DFT results

At the r2SCAN+rVV10 level, K<sub>2</sub>BeGeSe<sub>4</sub> (I-42m) shows a total spin moment of 0.00 μB per formula unit.

According to r²SCAN, AcRu<sub>2</sub>P<sub>2</sub> (I4/mmm) has a total spin moment of 0.00 μB per formula unit.

According to r2SCAN+rVV10, Cs4Ni2Te5S (Pm) has a total spin moment of 0.00 μB per formula unit.

At the optB86b-vdW level, HgAsP (P3m1) shows a total spin moment of 0.00 μB per formula unit.

At the PBE+U level, Rb2K4Cr2O7 (P21/c) shows a total spin moment of 0.00 μB per formula unit.

At the r2SCAN+U level, Ba<sub>2</sub>Mn(AsO<sub>4</sub>)<sub>2</sub> (P2<sub>1</sub>/c) shows a total spin moment of 0.00 μB per formula unit.

According to r²SCAN, LuSI (Pmmn) has a total spin moment of 0.00 μB per formula unit.

At the r2SCAN+U level, CaCeCu<sub>2</sub>O<sub>4</sub> (C2/m) shows a total spin moment of 0.00 μB per formula unit.

According to HSEsol, HfZrN<sub>2</sub>IBr (Pm) has a total spin moment of 0.00 μB per formula unit.

According to r²SCAN, Ti<sub>10</sub>Si<sub>3</sub>As<sub>3</sub> (P-62m) has a total spin moment of 0.00 μB per formula unit.

According to r2SCAN+rVV10, YB<sub>3</sub>O<sub>6</sub> (Pca2<sub>1</sub>) has a total spin moment of 0.00 μB per formula unit.

At the PBE+U level, AuCrF<sub>4</sub> (P2<sub>1</sub>/m) (remark: another spin order may be lower) shows a total spin moment of 3.0 μB per formula unit.